Crystal, Space group, Method, Result
Co2Ag3Al3, "Cm, No. 8", PET-OMat-S (machine-learned potential), volume of the conventional unit cell (Z = 2) 233.0 Å³
Ag2CuAu3, "P3m1, No. 156", GGA-PBEsol, cell volume V 97.57 Å³; number of formula units Z 1
Al2P4N3As3, "Amm2, No. 38", BEEF-vdW, volume of the conventional unit cell (24 atoms) 446.8 Å³
Pt2Ni3Al5, "P4/mmm, No. 123", r²SCAN, cell volume V 128.0 Å³; number of formula units Z 1; volume per atom 12.80 Å³
CdZnO2, "P3m1, No. 156", SevenNet-0 (machine-learned potential), unit cell volume 58.44 Å³; number of formula units Z 1
Cu4Hg2Sn2SeSTe6, "Cm, No. 8", GGA-PBEsol, unit cell volume 884.9 Å³; number of formula units Z 2
RbVN2, "I-42d, No. 122", r2SCAN+rVV10, cell volume (Z = 4) 268.5 Å³; volume per atom 16.78 Å³
LiCl·H2O, Cmcm, r²SCAN, cell volume 442.8 Å³; number of formula units Z 8
Rb3Pd2Br7, "I4/mmm, No. 139", r2SCAN+rVV10, conventional cell volume 731.3 Å³; number of atoms in the cell 24
B5O3N3, "Cc, No. 9", r²SCAN, cell volume V (44 atoms) 433.4 Å³
YSc2In3N6, "C2/m, No. 12", GGA-PBEsol, unit cell volume 296.1 Å³; number of formula units Z 2
YAlCO, R-3m, HSE, conventional cell volume (hexagonal axes) 318.5 Å³; number of atoms in the cell 24
Zr2WN, "P6_3/mmc, No. 194", r²SCAN, unit cell volume (Z = 2) 127.9 Å³; volume per atom 15.99 Å³
RhZn, "Pm-3m, No. 221", HSE, volume of the unit cell (Z = 1) 26.79 Å³
Cu2In4SbPSe4, "C222, No. 21", BEEF-vdW, cell volume V 671.9 Å³; number of atoms in the cell 24
Cs2AgVO4, "Cmc2_1, No. 36", GGA-PBEsol, conventional cell volume (32 atoms) 643.8 Å³